Simulation summary

Calculations on HfTaAl3C4 in P-6m2 with GGA-PBE yield a magnetic moment of 0.00 μB per formula unit.
Calculations on LaRuMnSi2 in C2 with GGA-PBEsol (remark: another spin order may be lower) yield a magnetic moment of 1.70 μB/formula unit.
Calculations on CuCo(SCN)4 in P2/m with r²SCAN+rVV10 (remark: the magnetic order is undecided) yield a net moment of 1.94 μB/formula unit.
With r²SCAN, we obtain for Ruddlesden–Popper KEuTiO4 in P4/nmm a magnetic moment per formula unit of 6.00 μB.
With r²SCAN+rVV10, we obtain for LiInAlGeSb in R3m a net magnetic moment of 0.00 μB per formula unit.
With rev-vdW-DF2, we obtain for NaVSi2O6 in C2/c a total magnetic moment of 2.0 μB/formula unit.
Calculations on HfTi2WC4 in P6_3/mmc with r²SCAN yield a magnetic moment of 0.00 μB/formula unit.
Calculations on Na3Sr2NbO6 in Fddd with r²SCAN yield a total magnetic moment per formula unit of 0.00 μB.
Calculations on Sc6CrGa2 in P-62m with r²SCAN yield a magnetic moment of 1.15 μB/formula unit.
With r²SCAN+rVV10, we obtain for Ni2Ag3 in R-3m (remark: doubtful; another spin order may be lower) a magnetic moment of 1.34 μB per formula unit.
With GGA-PBE, we obtain for K2CuSb in Cmcm a magnetic moment of 0.00 μB/formula unit.
Calculations on Sr2NbMoO6 in P21/c with r²SCAN yield a total magnetic moment of 0.00 μB per formula unit.
With GGA-PBEsol, we obtain for LaMnSi in P4/nmm a total spin moment of 1.8 μB/formula unit.
Calculations on SrPbS2 in P4/mmm with r²SCAN+rVV10 yield a total magnetic moment of 0.00 μB per formula unit.
Calculations on MgCd3(O2)4 in R-3 with r²SCANh yield a total magnetic moment of 0.00 μB/formula unit.
With r²SCAN, we obtain for BaTiFeAs2 in P3m1 (remark: the magnetic order is undecided) a total magnetization of 2.07 μB per formula unit.
Calculations on Ba3Pd4Tl4 in Immm with r²SCAN yield a net magnetic moment per f.u. of 0.00 μ_B.
With r²SCAN+U, we obtain for FeVO4 in Cmcm a magnetic moment of 0.00 μB per formula unit.
Calculations on CoPt2 in Immm with optB86b-vdW yield a magnetic moment of 2.57 μB per formula unit.
Calculations on Fe2Rh3Cu in P-3m1 with HSE yield a total spin moment of 9.50 μB per formula unit.
With r²SCAN, we obtain for La2FeNiO6 in R-3 a total magnetic moment of 6.0 μB/formula unit.
With r²SCAN, we obtain for GdBiSc2O6 in Pmn2_1 (remark: the magnetic order is undecided) a magnetic moment of 7.0 μB per formula unit.
Calculations on Ge2Sb2TeI5 in P3m1 with r²SCAN+rVV10 yield a magnetic moment of 0.00 μB per formula unit.
With HSE, we obtain for LaYBeSiO6 in P4/nmm a total spin moment of 0.00 μB per formula unit.